Simulation summary

## hcp Sr (P63/mmc)
SevenNet-l3i5 (machine-learned potential) results
unit cell volume: 109.9 Å³
number of atoms in the cell: 2
volume per atom: 54.97 Å³

## Al4AsBi3 (P-4m2)
PET-MAD-S 1.6 (machine-learned potential) results
volume of the conventional unit cell (8 atoms): 238.3 Å³
volume per atom: 29.78 Å³

## Al₄SiC₂ (R-3m)
r²SCAN results
volume of the unit cell (hexagonal axes): 555.2 Å³
number of atoms in the cell: 42

## LiPbSn (P6₃/mmc)
PBEsol results
unit cell volume (Z = 2): 153.6 Å³